Q: What does r2SCAN+rVV10 give for orthorhombic barium trisulfide in P2_12_12, No. 18?
A: The mean on site force constant (Ba) is 60 N/m and the mean on site force constant (S) is 124 N/m.